Computed values

At the Boltzmann equation in r2SCAN level, Y2GeO5 (#62) (temperature: 300) shows a r2SCAN BTE lattice thermal conductivity at 300 K, averaged over x, y and z of 8.61 W/mK, a smallest principal value of the lattice thermal conductivity tensor at 300 K calculated with the r²SCAN functional of 6.90 W/mK, a ratio of κL in the most conductive direction to that in the least conductive at 300 K (Boltzmann transport, r²SCAN) of 1.73, a mean relative phonon linewidth at 300 K (BTE, r2SCAN) of 2.04 % and an off-diagonal share of the lattice thermal conductivity at 300 K from r2SCAN Boltzmann transport of 6.10 %.
According to Boltzmann equation in r2SCAN+rVV10, CsCu2VTe4 (#5) (temperature: 300) has a r2SCAN BTE lattice thermal conductivity at 300 K, averaged over x, y and z of 0.67 W/mK, a smallest eigenvalue of the κL tensor at 300 K (r2SCAN-BTE) of 0.37 W/mK, a ratio of κL in the most conductive direction to that in the least conductive at 300 K (Boltzmann transport, r²SCAN) of 2.74, a mean relative phonon linewidth at 300 K (BTE, r2SCAN) of 1.71 % and an off-diagonal share of the lattice thermal conductivity at 300 K from r2SCAN Boltzmann transport of 10.74 %.
At the Boltzmann equation in r2SCAN level, TaP (I41md) (temperature: 300) (remark: without scattering by electrons; metallic, and in good metals electrons carry most of the heat; the lattice part leaves out scattering by electrons, so may be too high) shows a r2SCAN BTE lattice thermal conductivity at 300 K, averaged over x, y and z of 163.90 W/mK, a smallest eigenvalue of the κL tensor at 300 K (r2SCAN-BTE) of 86.21 W/mK and a ratio of κL in the most conductive direction to that in the least conductive at 300 K (Boltzmann transport, r²SCAN) of 2.35.